β-Ga2O3 (C2/m), vacancy of Ga next to interstitial H by DFT (r2SCAN) (remark: v_Ga–H_i(+2) can rearrange into a lower defect; the host may rearrange around v_Ga–H_i(+2); the host may rearrange around v_Ga–H_i(+1); v_Ga–H_i can rearrange into a lower defect) → transition level ε(+2/+1) measured from the VBM 0.17 eV
Zn3(AsO4)2 (P21/c), interstitial As by DD-RSH-CAM (remark: further charges may be stable) → transition level ε(+3/+1) measured from the VBM 4.56 eV, transition level ε(+3/+1) measured down from the CBM 2.17 eV, transition level ε(+1/0) measured from the VBM 6.68 eV, transition level ε(+1/0) measured down from the CBM 0.05 eV
α-Bi2Ti4O11, hydrogen interstitial defect by hybrid DFT (HSE06) → transition level ε(+1/0) measured from the VBM 3.53 eV, transition level ε(+1/0) measured down from the CBM 0.07 eV, transition level ε(0/-1) measured from the VBM 3.54 eV, transition level ε(0/-1) measured down from the CBM 0.06 eV
alpha-Al2O3 (R-3c), C on Al's site next to C on O's site by PBE0 (remark: the host may rearrange around C_Al–C_O(+7); C_Al–C_O(+7) may not be converged; C_Al–C_O(+5) may not be converged; the host may rearrange around C_Al–C_O(+5); a level of C_Al–C_O may be missing) → transition level ε(+7/+5) measured from the VBM 0.42 eV
Ca5Ga6O14 (Cmc21), oxygen interstitial by r²SCAN with HSE06 band edges → transition level ε(-1/-2) measured from the VBM 2.45 eV, transition level ε(-1/-2) measured down from the CBM 2.45 eV
Li5TaO5 (C2/m), interstitial Ta by hybrid DFT (HSE06) → transition level ε(+4/+3) measured from the VBM 3.41 eV, transition level ε(+4/+3) measured down from the CBM 1.95 eV, transition level ε(+3/+2) measured from the VBM 4.33 eV, transition level ε(+3/+2) measured down from the CBM 1.04 eV
SrZn2(AsO4)2 (P21/c), strontium-on-zinc antisite, 4e site (0.43, 0.07, 0.72) by DD-RSH-CAM → transition level ε(+2/+1) measured from the VBM 1.37 eV, transition level ε(+2/+1) measured down from the CBM 6.33 eV, transition level ε(+1/0) measured from the VBM 2.31 eV, transition level ε(+1/0) measured down from the CBM 5.39 eV
Lu3Al5O12 (Ia-3d), interstitial Lu by hybrid DFT (HSE06) (remark: further charges may be stable) → transition level ε(+3/+2) measured from the VBM 5.02 eV, transition level ε(+3/+2) measured down from the CBM 1.62 eV, transition level ε(+2/+1) measured from the VBM 6.05 eV, transition level ε(+2/+1) measured down from the CBM 0.59 eV
Ba2Sn3O8 (C2/m), vacant oxygen site, 8j site at (0.09, 0.22, 0.89) by hybrid DFT (HSE06) (remark: further charges may be stable) → transition level ε(+2/0) measured from the VBM 2.41 eV, transition level ε(+2/0) measured down from the CBM 1.45 eV
CuGaTeSe (Cc), magnesium-on-copper substitution by hybrid DFT (HSE06) → transition level ε(+1/0) measured from the VBM 1.36 eV, transition level ε(+1/0) measured down from the CBM 0.00 eV
CdGeN2 (Pna21), Cd vacancy by hybrid DFT (HSE06) → transition level ε(-1/-2) measured from the VBM 1.36 eV, transition level ε(-1/-2) measured down from the CBM 0.91 eV
Bi3In5S12 (C2/m), vacant sulfur site, 4i site at (0.19, 0, 0.35) by hybrid DFT (HSE06) (remark: further charges may be stable) → transition level ε(+2/0) measured from the VBM 1.64 eV, transition level ε(+2/0) measured down from the CBM 0.45 eV